When TlSbO3 in R-3 is calculated with a model fitted to full electron-phonon transport (PBEsol, on bands fitted to HSE06's), the best power factor with holes, as a mean over directions, by a model fitted to full matrix elements is 2.8 μW/(cm K²).

When AgAuSn2 intermetallic in P4/mmm, tetragonal (lattice fixed to that of AgInSn2) is calculated with hybrid DFT (HSE06), the density of states within about 0.2 eV of the Fermi level is 0.374 states/eV per atom.

We ran DFT (r2SCAN) on Sc6GeTe3Se2 in C2/m and found that its reflectance (450 nm) is 30 %, its reflectance (550 nm) is 31 %, its reflectance (633 nm) is 31 % and its reflectance (650 nm) is 30 %.

When Yb3SbBr3 in Pm-3m, cubic is calculated with r²SCAN+rVV10, the field gradient Vzz (Sb) is 0.00 ×10²¹ V/m², the field gradient Vzz (Br) is -12.2 ×10²¹ V/m², the field gradient's asymmetry (Br) is 0.00, the quadrupole coupling size (Br) is 90.9 MHz and the highest NQR line (Br) is 45.4 MHz.

When MgCu5Ga7 intermetallic in Imm2, orthorhombic is calculated with DFT (r2SCAN), the absorption of a small sphere in water (400 to 700 nm) is 8.5 μm²/μm³ and the absorption of a small sphere in water (700 to 1350 nm) is 2.1 μm²/μm³.

When the titanium tantalum carbide Ti4Ta2C5 in C2/m, monoclinic is calculated with DFT (r2SCAN), the shear modulus is 171 GPa and the Young's modulus is 411 GPa.

We ran DFT (r2SCAN) on PmSc(BO3)2 in R-3, rhombohedral (remark: 4f levels left out) and found that its energy above hull is 16 meV/atom and its density is 4.48 g/cm³.

When Fe3Ni2 in R-3m is calculated with r²SCAN + spin-orbit coupling, the magnetic anisotropy constant is -1.27 MJ/m³, the magnetic anisotropy energy is -0.090 meV per magnetic atom and the spin magnetisation is 2.01 T. Experiment gives Fe0.6Ni0.4 (alloy, L1_0, P4/mmm) a saturation magnetisation of 1.847 T (film, partially ordered, alternate monolayer deposition). Experiment gives Ni0.4Fe0.6 (alloy, Fm-3m) a magnetic anisotropy constant of 0.001 MJ/m³ (single crystal, 298 K, nominal composition).